DFT-r2SCAN predicts that GeSi3C4 (space group #121) has a net moment of 0.00 μB/formula unit.
DFT-r2SCAN gives Al3Fe5Ge2 (space group #63) a net moment of 0.00 μB/formula unit.